Computed values

r2SCAN gives Mg2Zn2Se3Te (space group Cm) a calculated widest DOS gap near the Fermi level EF of 2.058 eV and a calculated gap between the highest occupied and lowest unoccupied levels of 2.058 eV.